Calculated properties

compound  space group  system  expt.  method  remark  result
BaTl2O4  Cmcm  +1.5% uniaxial strain along [001], other dimensions held  -  DFT (r2SCAN)  -  ⟨d_NN⟩ 2.290 Å; minimum first-shell coordination distance d_min of Ba 2.645 Å; maximum distance from Ba to its first-shell neighbors 3.032 Å
ordered Sr0.5Ca0.5O  P-3m1, No. 164  superlattice, 3/3 stacking  -  rigid-ion Morse (force field)  -  VRH shear modulus G 51.85 GPa; Hill-averaged Young's modulus 131.7 GPa; Voigt-Reuss-Hill Poisson ratio ν_VRH 0.270; polycrystalline longitudinal sound velocity 6.141 km/s; transverse wave speed c_T in a polycrystalline solid 3.448 km/s; Debye temperature derived from elastic moduli 461.1 K
Al6MgO10  Cm, No. 8  -  -  DFT (r2SCAN)  signs depend on the cell's orientation  electro-optic coefficient r33 -0.10 pm/V; electro-optic coefficient r13 -0.06 pm/V; electro-optic coefficient r23 -0.05 pm/V; electro-optic coefficient r11 -0.05 pm/V; electro-optic coefficient r31 -0.04 pm/V; electro-optic coefficient r51 -0.02 pm/V
LaB2O4Cl  P-1, No. 2  -  -  DFT (r2SCAN)  -  conduction-band density-of-states effective mass 44 m_e; conduction-band effective DOS at 300 K 7.3e+21 per cm³; energy separation to the next conduction band 0.00 eV; effective mass of holes 2.6 m_e; hole density-of-states effective mass 6.3 m_e; effective valence band density of states (300 K) 4e+20 per cm³
GaAl2N3  Cc  (010) surface  -  DFT (r2SCAN)  -  surface ionisation energy 5.81 eV
NiYBC  P4/nmm, No. 129  -  superconducting temperature 0.7 K  DFT (r2SCAN)  -  total e–ph coupling constant 0.19; share of the total EPC constant due to the three lowest-frequency phonon branches 16 %; critical temperature for superconductivity 0.00 K; superconducting critical temperature T_c (anisotropic calculation) 0.00 K; γ (with electron-phonon mass enhancement) 1.8 mJ/(K² mol of formula units); total density of states at E_F (spin up + spin down) 0.16 per eV per atom
Mg2CdSe3  Cc  -  -  DFT (r2SCAN)  -  ΔE_f -1.24 eV/atom
Rb2TeSe4  C2/m  -  -  HSE06 + SOC  -  intrinsic σ/τ along the most conductive axis at 900 K 0.0015 ×10¹⁸ per Ω m s; relaxation-time-normalized conductivity at 900 K (undoped, second-highest principal value) 0.00037 ×10¹⁸ per Ω m s; σ_3/τ (undoped, 900 K) 0.00034 ×10¹⁸ per Ω m s
Sr6Se5  C2/m, No. 12  -  -  r2SCAN+rVV10  -  interstitial electron count per f.u. 0.88
UNa3I2Cl6  C2/m, No. 12  -  -  r2SCAN+U  -  net spin moment 0.08 μ_B/atom
AgHfGe2O7  C2  -  -  DFT (r2SCAN)  -  effective mass of electrons at an angle of 3° to the crystallographic a axis 4.9 m_e; electron effective mass at 3° from the normal to the ab plane 16 m_e; electron effective mass along the b axis 16 m_e
Ba6Sb2AsBr3  C2/m  121Sb Mössbauer spectrum  -  r2SCAN+rVV10  -  isomer shift at Sb nuclei (InSb standard) 1.17 mm/s; Sb Mössbauer quadrupole coupling constant e²qQ -2.40 mm/s; electric field gradient V_zz at Sb 5.47 ×10²¹ V/m²; quadrupole asymmetry parameter for antimony 0.02
Hf3TiC4  R-3m  -  -  DFT (r2SCAN)  -  modulus of rigidity (G) 190 GPa; modulus of elasticity 454 GPa
Th4Co3Sb8  P-42m  -  -  r2SCAN+rVV10  -  compression modulus 94 GPa
GaZn2CoBa  P4/mmm, No. 123  -  -  DFT (r2SCAN)  -  electric field gradient V_zz at Ba 0.31 ×10²¹ V/m²; quadrupole asymmetry parameter for barium 0.00; Ba quadrupolar coupling constant C_Q (absolute value) 1.74 MHz; highest pure quadrupole resonance frequency of barium 0.870 MHz; electric field gradient V_zz at Co 2.74 ×10²¹ V/m²; quadrupole asymmetry parameter for cobalt 0.00
AlIn5P6  Pmm2, No. 25  Mg dopant on an In site (Mg_In) (site 2 of 3), 1/10 substitution  -  hybrid DFT (HSE06)  -  theoretical largest E_g near the Fermi energy 1.693 eV; theoretical E_LUMO − E_HOMO 0.000 eV
NiCu2Al3  P4/mmm  -  -  DFT (r2SCAN)  -  elastic stiffness constant C11 190 GPa; elastic stiffness constant C12 129 GPa; elastic stiffness constant C13 134 GPa; elastic stiffness constant C33 181 GPa; elastic stiffness constant C44 122 GPa; elastic stiffness constant C66 113 GPa
GaCuSeS  I212121, No. 24  Mg dopant on a Cu site (Mg_Cu)  -  r2SCAN with HSE06 band edges  -  ε(+/0) − E_v 1.72 eV; E_c − ε(+/0) 0.02 eV
BrCl3F4  P-1, No. 2  -  -  r2SCAN+rVV10  -  nearest-neighbour bond length d(Br–F) 1.73 Å; nearest-neighbour Cl–Cl distance 2.00 Å
CuPd12B4  Im-3, No. 204  -  -  DFT (r2SCAN)  -  quadrupole asymmetry parameter for boron 0.00; B quadrupolar coupling constant C_Q (absolute value) 0.110 MHz; highest pure quadrupole resonance frequency of boron 0.055 MHz
CsCl-type caesium bromide  Pm-3m, No. 221  (110) plane strained biaxially by -1.6%  -  DFT (PBEsol)  doubtful  directionally averaged hole effective mass (harmonic mean) 1.051 m_e
Ga2ZnSiN4  I-42m, No. 121  -  -  r2SCAN+rVV10  -  V/N 10.7 Å^3/atom
GaPtMg6  I4/mmm, No. 139  -  -  DFT (r2SCAN)  -  C_abs/V of a small sphere in water (400–700 nm) 11 μm²/μm³; C_abs/V of a small sphere in water (700–1350 nm) 2.2 μm²/μm³
ZnCu3  P-6m2, No. 187  -  -  optB86b-vdW  -  density of states within about 0.2 eV of the Fermi energy 0.303 states/eV per atom; mean Fermi speed 9.874 10⁵ m/s
Pd2BaGe  Cmcm, No. 63  -  -  DFT (r2SCAN)  -  barium 5d density of states at the Fermi energy per eV per barium atom 0.45; palladium 4d density of states at the Fermi energy per eV per palladium atom 0.21; germanium 4s density of states at the Fermi energy per eV per germanium atom 0.057; germanium 4p density of states at the Fermi energy per eV per germanium atom 0.47
bixbyite scandium sesquioxide  -  diffusion of the N_O-V_O complex, charge state +1  -  DFT (r2SCAN)  -  ΔE_m for 3D migration 1.52 eV; energy of the highest saddle point for an impurity jump 1.38 eV
Cs2NiPuO6  P-3m1  -  -  r2SCAN+U  -  E_hull 179 meV per atom; density ρ 5.70 g/cm^3
Ga2HgGeAs4  I-42m, No. 121  -  -  r2SCAN+rVV10  -  compression modulus 69 GPa
Ba2OS  Pmn21, No. 31  300 K  -  r2SCAN+rVV10  -  phonon frequency below which 50% of the heat is carried for a grain size of 100 nm 54 1/cm; phonon frequency below which 90% of the heat is carried for a grain size of 100 nm 117 1/cm
cubic ZrC(100) on a tetragonal Ga2AsP(100) [zincblende (110)] substrate  -  -  -  r2SCAN+rVV10  this method failed a lab check: work of separation  W_sep 1.21 J m⁻²
Bi2SrF8  C2/m, No. 12  hole-type charge carriers  -  r2SCAN + SOC  -  600 K Seebeck coefficient when doped to 1e+18 carriers per cubic centimeter 718 uV/K; 600 K Seebeck coefficient when doped to 1e+19 carriers per cubic centimeter 520 uV/K; 600 K Seebeck coefficient when doped to 1e+20 carriers per cubic centimeter 323 uV/K; 600 K Seebeck coefficient when doped to 1e+21 carriers per cubic centimeter 136 uV/K
Sc3Te2Se  C2/m  -  -  DFT (r2SCAN)  -  density of states at the Fermi level 0.40 per eV per atom